Q: What does HSE06 hybrid DFT give for LiAlC4N4 (space group P-43m)?
A: The cell volume V (Z = 1) is 209.6 Å³ and the volume per atom is 20.96 Å³.

Task: estimate the PET-OMat-S (machine-learned potential) result for AgFe2GaTe4 (space group P1) (remark: not the ground state).
Answer: cell volume V (16 atoms) 480.3 Å³